First-principles data

formula, symmetry, functional, remark, result
Be4CrF11, Pmna, r²SCAN+U+rVV10, -, unit cell volume (Z = 4) 1069 Å³
α-alumina, #167, DFT (PBE), -, "cell volume V (hexagonal axes, Z = 6) 264.1 Å³"
Ag3CuMg2Gd2, #224, DFT (PBE), -, unit cell volume (Z = 2) 341.8 Å³; volume per atom 21.36 Å³
Rh3BaGe2, #74, DFT (r2SCAN), -, unit cell volume 436.6 Å³; number of formula units Z 4
W3Mo4, I4/mmm, DFT (r2SCAN), -, unit cell volume (14 atoms) 220.4 Å³
Zn2Ti3Ge, #123, LAK, doubtful, cell volume (6 atoms) 96.82 Å³
KCdSb, Pnma, HSE06+D3, -, cell volume V 339.5 Å³; number of formula units Z 4; volume per atom 28.29 Å³
MoCo4Nb, #12, DFT (r2SCAN), -, cell volume 153.0 Å³; number of formula units Z 2